Computed values

- TaNbAsP [Cm]: r²SCAN cell volume 399.5 Å³, number of formula units Z 6
- ScNi2As2 [P4/nmm]: r²SCAN cell volume 149.9 Å³, number of formula units Z 2